Simulation summary

formula & symmetry & theory & result \\
\hline
Lu(SeO3)F & P21/m & r2SCAN+rVV10 & cell volume V 188.6 Å³; number of atoms in the cell 12 \\
Cd2GeSe4 & Fmm2 & PBEsol & cell volume V 775.9 Å³; number of formula units Z 4 \\